r2SCAN run on Dy3CoGaS7 [No. 173] finished: electrons per atom (filled shells, Dy 5d) = 1.8, electrons per atom (filled shells, Co 3d) = 7.4, band centre from the valence band top (filled shells, Co 3d) = -2.49 eV, electrons per atom (filled shells, Ga 4s) = 0.9, band centre from the valence band top (filled shells, Ga 4s) = -8.05 eV, electrons per atom (filled shells, Ga 4p) = 1.7
r²SCAN+rVV10 run on Cs2PtI4Br2 [No. 139] finished: electrons per atom (filled shells, Br 4p) = 5.4, band centre from the valence band top (filled shells, Br 4p) = -2.29 eV
r²SCAN+U run on MgZnMn2O6 [R3] finished: electrons per atom (filled shells, Zn 3d) = 9.9, band centre from the valence band top (filled shells, Zn 3d) = -4.46 eV, electrons per atom (filled shells, Mn 3d) = 4.8, band centre from the valence band top (filled shells, Mn 3d) = -3.82 eV, electrons per atom (filled shells, O 2p) = 5.1, band centre from the valence band top (filled shells, O 2p) = -2.84 eV
r2SCAN run on Fe4Ir2InSi [P-4m2] finished: electrons per atom (filled shells, In 5p) = 2.7, band centre from the Fermi level (filled shells, In 5p) = -4.09 eV, electrons per atom (filled shells, Si 3p) = 3.0, band centre from the Fermi level (filled shells, Si 3p) = -5.07 eV
r²SCAN+rVV10 run on C6H13N3O11P2Zn2 [No. 2] finished: electrons per atom (filled shells, N 2p) = 3.7, band centre from the valence band top (filled shells, N 2p) = -6.39 eV, electrons per atom (filled shells, H 1s) = 0.5, band centre from the valence band top (filled shells, H 1s) = -6.55 eV, electrons per atom (filled shells, Zn 3d) = 9.9, band centre from the valence band top (filled shells, Zn 3d) = -3.84 eV
r²SCAN+rVV10 run on Ca5LaTe6 [C2/m] finished: electrons per atom (filled shells, La 5d) = 2.1, electrons per atom (filled shells, La 4f) = 0.2, band centre from the Fermi level (filled shells, La 4f) = -3.11 eV, electrons per atom (filled shells, Te 5s) = 1.8, band centre from the Fermi level (filled shells, Te 5s) = -12.27 eV, electrons per atom (filled shells, Te 5p) = 5.2
r²SCAN+rVV10 run on Cs2ZrBi2 [No. 72] finished: electrons per atom (filled shells, Cs 5p) = 6.0, band centre from the valence band top (filled shells, Cs 5p) = -9.69 eV, electrons per atom (filled shells, Zr 4d) = 2.8, band centre from the valence band top (filled shells, Zr 4d) = -1.67 eV, electrons per atom (filled shells, Bi 6s) = 1.8, band centre from the valence band top (filled shells, Bi 6s) = -10.26 eV
r2SCAN run on ScPtZnAl [No. 216] finished: electrons per atom (filled shells, Sc 3d) = 2.2, band centre from the Fermi level (filled shells, Sc 3d) = -2.44 eV, electrons per atom (filled shells, Pt 5d) = 9.0, band centre from the Fermi level (filled shells, Pt 5d) = -3.84 eV, electrons per atom (filled shells, Zn 3d) = 9.9, band centre from the Fermi level (filled shells, Zn 3d) = -7.84 eV
r²SCAN+rVV10 run on CsTaSiSe5 [No. 2] finished: electrons per atom (filled shells, Cs 5p) = 6.0, band centre from the valence band top (filled shells, Cs 5p) = -7.79 eV, electrons per atom (filled shells, Ta 5d) = 3.6, electrons per atom (filled shells, Si 3p) = 2.3, electrons per atom (filled shells, Se 4p) = 4.5, band centre from the valence band top (filled shells, Se 4p) = -2.23 eV
r2SCAN run on FeB-type NdPt finished: electrons per atom (filled shells, Nd 5d) = 2.1, band centre from the Fermi level (filled shells, Nd 5d) = -2.67 eV, electrons per atom (filled shells, Pt 5d) = 9.0, band centre from the Fermi level (filled shells, Pt 5d) = -3.30 eV
r²SCAN+rVV10 run on CsCd4As3 [No. 166] finished: electrons per atom (filled shells, Cs 5p) = 6.0, band centre from the Fermi level (filled shells, Cs 5p) = -9.41 eV, electrons per atom (filled shells, Cd 4d) = 10, band centre from the Fermi level (filled shells, Cd 4d) = -8.96 eV, electrons per atom (filled shells, As 4s) = 1.8, band centre from the Fermi level (filled shells, As 4s) = -10.71 eV
r2SCAN run on Ti2CuGa3 [Cm] finished: electrons per atom (filled shells, Ga 4p) = 2.5, band centre from the Fermi level (filled shells, Ga 4p) = -3.74 eV
r²SCAN+rVV10 run on Ba3NbAs3O [No. 62] finished: electrons per atom (filled shells, As 4p) = 4.4, band centre from the valence band top (filled shells, As 4p) = -1.26 eV, electrons per atom (filled shells, O 2p) = 4.9, band centre from the valence band top (filled shells, O 2p) = -4.54 eV
r2SCAN run on Na3InV2O8 [C2/m] finished: electrons per atom (filled shells, O 2p) = 4.9, band centre from the valence band top (filled shells, O 2p) = -1.85 eV
r2SCAN run on Mg3Zn2Ga9 [No. 71] finished: electrons per atom (filled shells, Zn 3d) = 9.9, band centre from the Fermi level (filled shells, Zn 3d) = -8.05 eV, electrons per atom (filled shells, Ga 4s) = 1.2, band centre from the Fermi level (filled shells, Ga 4s) = -6.52 eV, electrons per atom (filled shells, Ga 4p) = 2.5, band centre from the Fermi level (filled shells, Ga 4p) = -3.95 eV
r2SCAN run on VIr5 [No. 65] finished: electrons per atom (filled shells, V 3d) = 3.8, band centre from the Fermi level (filled shells, V 3d) = -2.65 eV, electrons per atom (filled shells, Ir 5d) = 7.9, band centre from the Fermi level (filled shells, Ir 5d) = -3.77 eV